compound; symmetry; system; method; remark; specific surface energy [J m⁻²]
ordered Li3As0.5Sb0.5 (11-20) surface; P-6m2, No. 187; d_slab = 11.2 Å; DFT-r2SCAN; -; 0.62
Fe4Pt; I4/m; (100) surface, ending in Fe over Fe and Pt; DFT-r2SCAN; -; 2.23
InBaGeF (101) surface; P4/nmm, No. 129; -; r2SCAN+rVV10; -; 0.69
TlAgCd2Te3; P63/mmc; (11-28) surface; r2SCAN+rVV10; -; 0.34
LaAl3; Pm-3m; (211) surface; DFT-r2SCAN; -; 0.42
PdIr5 (10-10) surface; P-3m1, No. 164; d_slab = 4.7 Å; DFT-r2SCAN; -; 2.80
Ni8Y3Ge8 (102) surface; I4/mmm, No. 139; NM calculation; DFT-r2SCAN; -; 1.39
CuHg2AlS4; I-4; (110) surface; DFT-r2SCAN; -; 0.54
CaMgCu; P21/c; (110) surface, 8.3 Å film; PET-MAD-S 1.6 (machine-learned potential); -; 0.91
Hf3Zr; P63/mmc; (10-11) surface; DFT-r2SCAN; -; 2.05
RuFePb2O6 (0001) surface; R3, No. 146; -; DFT-r2SCAN; may be polar; 0.92
ScBiO4 (100) surface; P2/c, No. 13; -; DFT-r2SCAN; -; 1.08
Ta2ZrB6 (11-26) surface; P6/mmm, No. 191; -; DFT-r2SCAN; -; 2.22
MgPb2S3; P-3m1; (10-10) surface, 13.8 Å film; DFT-PBEsol; -; 0.53
NiMgN (110) surface; P4/mmm, No. 123; d_slab = 8.8 Å; DFT-r2SCAN; doubtful; 0.90
Al2Sr3O6 (001) surface; I4/mmm, No. 139; -; DFT-r2SCAN; -; 0.70
CoFe14Si (111) surface; Cmmm, No. 65; -; DFT-r2SCAN; -; 2.47
PdCuO2 (110) surface; Pmna, No. 53; -; DFT-r2SCAN; -; 1.40
InGa2Al2P5; Cm; (010) surface, 5.9 Å film; DFT-r2SCAN; -; 0.96
Zr5Te4 (100) surface; I4/m, No. 87; Te termination above Zr; DFT-r2SCAN; -; 0.73
Ga2BN3 (100) surface; Imm2, No. 44; d_slab = 8.8 Å; vdW-DF2; doubtful: it includes the strain energy of another functional's geometry; 1.34
GaCdSbS (100) surface; Pmn2_1, No. 31; -; DFT-r2SCAN; -; 0.40
zircon-type YbPO4 (101) surface; -; Yb termination above 2 O; DFT-r2SCAN; -; 1.26
Sr3(BO3)As; P63/mmc; (0001) surface, ending in half a plane of As over Sr; DFT-r2SCAN; -; 1.19